DFT results

Calculations on FeMo3Ta4 (Pmmm, No. 47) with r2SCAN meta-GGA yield a unit cell volume of 129.0 Å³ and a number of formula units Z of 1.
With r2SCAN+rVV10, we obtain for PdRh3Te8 (C2/m) a unit cell volume of 580.3 Å³, a number of atoms in the cell of 24 and a volume per atom of 24.18 Å³.